Task: estimate the DFT (PBEsol) result for tetragonal Co$_{2}$FeMn (P4mm) (remark: doubtful; another spin order may be lower).
Answer: net moment m per formula unit 2.51 μB

Q: What does r2SCAN+rVV10 give for monoclinic MnNiCuSe$_{3}$ (P2$_{1}$/m)?
A: The net moment m per formula unit is 2.44 μB.

Task: estimate the r2SCAN+U result for triclinic Ca$_{16}$GeMo$_{15}$O$_{48}$ (P-1).
Answer: net moment m per formula unit 2.00 μB

Q: What does hybrid DFT (HSE06) give for tetragonal Cd$_{3}$Fe$_{4}$Ge (P4/mmm) (remark: doubtful: it relaxed to a cell whose proportions differ from the given one's by over 8%; another spin order may be lower)?
A: The net moment m per formula unit is 12.22 μB.

Task: estimate the r2SCAN+rVV10 result for tetragonal FeKO$_{2}$ (I-42d).
Answer: net moment m per formula unit 0.00 μB

Q: What does DFT (r2SCAN) give for cubic LuLa$_{7}$ (Fm-3m)?
A: The net moment m per formula unit is 0.00 μB.

Q: What does r2SCAN+rVV10 give for cubic BiZr (Fm-3m)?
A: The net moment m per formula unit is 0.00 μB.

Task: estimate the DFT (PBEsol) result for MoReSn2Te8 (P3m1).
Answer: net moment m per formula unit 0.00 μB

Task: estimate the DFT (r2SCAN) result for orthorhombic SnMnZnSe$_{4}$ (Imma).
Answer: net moment m per formula unit 0.00 μB

Q: What does DFT (r2SCAN) give for hexagonal AcAs (P6$_{3}$/mmc)?
A: The net moment m per formula unit is 0.00 μB.

Q: What does DFT (r2SCAN) give for Ca2Rh12Sb7 (P-6)?
A: The net moment m per formula unit is 0.00 μB.

Q: What does r2SCAN+rVV10 give for RbLi2YSb2 (P-3m1)?
A: The net moment m per formula unit is 0.00 μB.

Task: estimate the r2SCAN+U result for CsTl2PuCl6 (P21/c).
Answer: net moment m per formula unit 5.0 μB

Q: What does r2SCAN+D4 give for Ge4Te5 (P-3m1)?
A: The net moment m per formula unit is 0.00 μB.

Task: estimate the r2SCAN+rVV10 result for trigonal PuPbTlBr$_{6}$ (P-31c).
Answer: net moment m per formula unit 0.00 μB

Task: estimate the LDA (VWN) result for cubic In$_{3}$Ho (Pm-3m) (remark: other calculations of this phase find no net moment).
Answer: net moment m per formula unit 3.45 μB